Simulation summary

Crystal  Space group  Theory  Lowest direct E_g^QP (G0W0 from r2SCAN) [eV]  E_g,dir − E_g (G0W0 on r2SCAN) [eV]  observed
CZSiS  Pc, no. 7  G0W0 from r²SCAN  2.62  0.00  Cu2ZnSiS4 (wurtz-stannite, Pmn21): smallest direct gap = 3.32 eV (300 K)